DFT results

## orthorhombic NaLiTe (space group Pnma)
vdW-DF-cx results
unit cell volume (12 atoms): 294.8 Å³

## tetragonal Ca₄SbTe₂Cl (space group I4/mmm)
r²SCAN+D4 results
unit cell volume: 494.6 Å³
number of formula units Z: 2

## monoclinic YNi₂Au₃ (space group Cm)
r2SCAN meta-GGA results
unit cell volume (Z = 8): 793.0 Å³

## tetragonal BeCoF₅ (space group P4/n)
r2SCAN meta-GGA results
unit cell volume: 147.7 Å³
number of atoms in the cell: 14

## rhombohedral In₄AlPSb₄ (space group R3m)
WC results
unit cell volume (hexagonal axes): 958.5 Å³
number of formula units Z: 3

## rhombohedral In₅AsAlP₇ (space group R3m)
PET-MAD-S 1.6 (machine-learned potential) results
unit cell volume (hexagonal axes): 1026 Å³
number of formula units Z: 3
volume per atom: 24.43 Å³

## tetragonal HfTiSi (space group P4/nmm)
r2SCAN meta-GGA results
unit cell volume: 103.2 Å³
number of formula units Z: 2

## layered perovskite Rb₂MgF₄
r²SCAN+rVV10 results
unit cell volume (Z = 2): 221.9 Å³

## trigonal EuMg₂Sb₂ (space group P3̄m1)
r²SCAN+rVV10 results
unit cell volume: 145.4 Å³
number of formula units Z: 1
volume per atom: 29.09 Å³

## orthorhombic TiNb (space group Pmm2)
DFT (PBEsol) results
unit cell volume: 102.8 Å³
number of formula units Z: 3
volume per atom: 17.14 Å³

## monoclinic Ti₃Ni₂Pt₂Bi₄ (space group C2)
SevenNet-0+D3(BJ) (machine-learned potential) results
unit cell volume: 456.9 Å³
number of atoms in the cell: 22
volume per atom: 20.77 Å³

## LaNdCuO4 (space group I4mm)
SevenNet-0 (machine-learned potential) results
unit cell volume: 199.5 Å³
number of atoms in the cell: 14
volume per atom: 14.25 Å³

## half-Heusler ZrNiGe (space group F-43m)
DFT (PBEsol) results
unit cell volume (12 atoms): 197.2 Å³
volume per atom: 16.44 Å³

## tetragonal MnFe₂Pt₂Co₅ (space group P4/mmm)
MACE-MPA-0 (machine-learned potential) results
unit cell volume: 123.7 Å³
number of atoms in the cell: 10
volume per atom: 12.37 Å³

## α-GeTe (space group R3m)
mBEEF results
unit cell volume (hexagonal axes, Z = 3): 158.0 Å³
volume per atom: 26.33 Å³

## zinc-blende SiGe
DFT-LDA results
unit cell volume: 164.7 Å³
number of formula units Z: 4

## CsCl-type HfRu
DFT (PBE) results
unit cell volume (Z = 1): 34.22 Å³

## Ta2TiVO8 (space group Cmmm)
PET-OMat-S (machine-learned potential) results
unit cell volume (24 atoms): 278.8 Å³

## rhombohedral scandium fluoride (space group R3̄c)
OFR2 results
unit cell volume (hexagonal axes, Z = 6): 363.4 Å³

## KNaCo4Se4 (space group C2/m)
DFT (PBE) results
unit cell volume (20 atoms): 384.6 Å³

## MgV2TcO6 (space group R3)
r2SCAN meta-GGA results
unit cell volume (hexagonal axes, 30 atoms): 306.3 Å³

## tetragonal La₂PbSnO₆ (space group P4/mmm)
r2SCAN meta-GGA results
unit cell volume: 153.5 Å³
number of formula units Z: 1

## rhombohedral Zn₂Al₃InO₈ (space group R3̄m)
r2SCAN meta-GGA results
unit cell volume (hexagonal axes): 429.3 Å³
number of formula units Z: 3

## hexagonal SrPdCu₄ (space group P6̄m2)
vdW-DF-cx results
unit cell volume (Z = 1): 96.31 Å³